Calculated properties

Within DFT-LDA, Ag3LiS2 (R-3m, rhombohedral) (remark: doubtful: it relaxed to a cell whose proportions differ from the given one's by over 8%) is found to have a unit cell volume (hexagonal axes) of 380.4 Å³ and a number of formula units Z of 3.

Sr2SnTe5 (Cm, monoclinic) was studied in GGA-PBEsol, where its unit cell volume (16 atoms) equals 552.5 Å³.

Within r²SCAN, Ba2HfNbO6 (P4/mmm, tetragonal) is found to have a unit cell volume of 141.9 Å³ and a number of formula units Z of 1.

Within r2SCAN+rVV10, Pr3RhTe4 (R3m, rhombohedral) is found to have a unit-cell volume (hexagonal axes) of 808.1 Å³ and a number of atoms in the cell of 24.

Zr2CB (Pmma, orthorhombic) was studied in r²SCAN, where its unit cell volume (Z = 2) equals 111.0 Å³.

Within r2SCAN+SOC, YCuP (I41md, tetragonal) is found to have a unit cell volume (12 atoms) of 210.2 Å³.

Within r²SCAN, Zr5Bi3O (P63/mcm, hexagonal) is found to have a conventional cell volume of 375.3 Å³ and a number of formula units Z of 2.

MgZrSe2 (P63/mmc) was studied in DFT-LDA, where its unit cell volume (Z = 2) equals 153.8 Å³.

Within MACE-MPA-0 (machine-learned potential), Ti4RuZn (P4/mmm, tetragonal) is found to have a unit-cell volume (6 atoms) of 95.23 Å³.

Within r²SCAN, InP (indium phosphide) is found to have a unit cell volume (Z = 4) of 206.1 Å³.

BaSr2ThSe7 (Imm2, orthorhombic) was studied in r2SCAN+rVV10, where its unit cell volume equals 658.7 Å³ and its number of formula units Z equals 2.

Within GGA-PBE, Bi2Ta3NbGe4Sb2 (I4mm, tetragonal) is found to have a unit cell volume of 489.0 Å³ and a number of atoms in the cell of 24.

Within HSE, WCuPtNi (I-4m2) is found to have a volume of the conventional unit cell of 105.2 Å³ and a number of atoms in the cell of 8.

Within DFT-LDA, Ca2AuIn (P4/mmm) is found to have a unit-cell volume of 95.79 Å³, a number of formula units Z of 1 and a volume per atom of 23.95 Å³.

Ga6P3SbAs2 (Cm, monoclinic) was studied in MS-PBEl, where its cell volume V (24 atoms) equals 547.8 Å³ and its volume per atom equals 22.83 Å³.

Within SOGGA, LaNiO3 (Imma, orthorhombic) is found to have a cell volume (Z = 4) of 216.7 Å³.

AgGa2S3I (Cm, monoclinic) was studied in DFT-LDA, where its conventional cell volume equals 320.6 Å³, its number of formula units Z equals 2 and its volume per atom equals 22.90 Å³.

Within r2SCAN+rVV10, Ir2As2TeSe (P21) is found to have a cell volume V of 224.6 Å³ and a number of atoms in the cell of 12.

Cu2GaAlSe2S2 (C2, monoclinic) was studied in r2SCAN+rVV10, where its cell volume equals 316.8 Å³ and its number of formula units Z equals 2.

Within r2SCAN+rVV10, ZrMoSe3Te (P3m1, trigonal) is found to have a volume of the conventional unit cell (Z = 1) of 144.2 Å³ and a volume per atom of 24.03 Å³.

CsO (cesium peroxide) (Immm, orthorhombic) was studied in GGA-PBE, where its conventional cell volume (8 atoms) equals 227.8 Å³.

Within GFN1-xTB (tight binding), zinc-blende copper(I) chloride (F-43m, cubic) is found to have a unit cell volume of 167.1 Å³ and a number of formula units Z of 4.

Pb3STe2 (I4/mmm, tetragonal) was studied in rSCAN, where its unit cell volume (12 atoms) equals 385.6 Å³ and its volume per atom equals 32.14 Å³.

Within HSE06+D3, rock-salt yttrium nitride is found to have a cell volume of 112.9 Å³, a number of formula units Z of 4 and a volume per atom of 14.11 Å³.